DFT results

When phosphorus replacing sulfur in hexagonal ordered MoS0.5SeTe0.5 [P-6m2, no. 187] (25% P doping) is calculated with r²SCAN+D3(BJ), the lattice parameter along the a axis is 3.335 Å, the lattice parameter c is 26.05 Å, the average distance from the dopant site to its 3 nearest neighbors is 2.405 Å and the ΔV_atom/V_atom is -0.019 %. When triclinic C10H10CuN2O4 [P-1, no. 2] is calculated with r²SCAN+rVV10, the average N Bader charge is -1.28 e, the average H Bader charge is 0.08 e, the average Cu Bader charge is 1.19 e, the average C Bader charge is 0.55 e and the average O Bader charge is -1.22 e. When tetragonal LaYAs2O8 [I-4, no. 82] is calculated with r²SCAN, the single-crystal elastic constant C16 is 26.7 GPa. When hexagonal Ga3RhCo2Zr3 [P-62m, no. 189] is calculated with r²SCAN, the G is 66.0 GPa, the Young's modulus is 173 GPa, the Poisson ratio is 0.31, the theoretical density is 8.11 g/cm^3, the inverse volume compressibility is 148 GPa and the universal anisotropy index (5G_V/GR + KV/KR − 6) is 0.72. When inverse spinel NiFe2O4 [Imma] is calculated with r²SCAN+U and HSE06, the εs is 13. In experiments on NiFe2O4 (spinel, Fd-3m), the static permittivity is 8.9 (polycrystal, 298 K). When hexagonal Sc3P2Te [P63/mmc, no. 194] is calculated with PBEsol + SOC, the energy below which phonons contribute half of the electrical resistivity at 77 K is 21 meV. We ran PBEsol+U on triclinic V4CrMnO12 [P1, no. 1] (remark: without LO-TO splitting) and found that its highest phonon wavenumber at q = 0 (without LO–TO splitting) is 936 cm-1. When triclinic C22H36MnN6O12 [P-1, no. 2] is calculated with r²SCAN+rVV10, the dE_g/dP is -228 meV/GPa, the calculated derivative of the band gap with respect to ln V is 3.60 eV, the calculated volume deformation potential of the minimum direct band gap is 3.66 eV, the logarithmic volume derivative of the magnetic moment is 0.00 and the inverse volume compressibility is 15.8 GPa. We ran r²SCAN on tetragonal Cu2Mg2Ca [I4/mmm, no. 139] and found that its density of states N(E) averaged over approximately EF ± 0.2 eV is 0.449 states/eV per atom. When Zn on Te's site in Zn2Te3O8 [C2/c] (site 4e at 0 0.87 0.25, in the growth that favours it most) is calculated with r²SCAN with HSE06 band edges (remark: further charges may be stable), the midgap formation energy is 1.64 eV. We ran r²SCAN on orthorhombic CrGdON [Pca21, no. 29] and found that its atomic volume is 13 Å³ per atom. We ran r²SCAN with HSE06 band edges on the hafnium self-interstitial in tetragonal ordered Hf0.25Zr0.75O2 [I-42m, no. 121] (remark: further charges may be stable) and found that its zero-phonon transition energy for hole capture by the q = +3 defect is 3.86 eV and its mean energy of the phonons coupled to hole capture by a centre of charge +3 is 63 meV. We ran r²SCAN+rVV10 with HSE06 band edges on R-3m AgScO2(01-12) on P3121 Se(10-10) and found that its valence band offset (film relative to the substrate) is -0.375 eV and its conduction band offset (film relative to the substrate) is 1.57 eV. We ran G0W0@r²SCAN, before the exciton on triclinic Hg3CaAs6O18Br2 [P1, no. 1] and found that its one-shot GW bandgap before subtracting the exciton binding energy is 3.92 eV. We ran r²SCAN on tetragonal Zn6ScY [P4/mmm, no. 123] and found that its bulk resistivity at room temperature is 17 uOhm cm. When Pd6Ag2Sn [C2/m] is calculated with r²SCAN, the absorption cross section per unit volume of a small sphere in water from 400 to 700 nm is 21 μm²/μm³ and the absorption cross section per unit volume of a small sphere in water from 700 to 1350 nm is 5.1 μm²/μm³.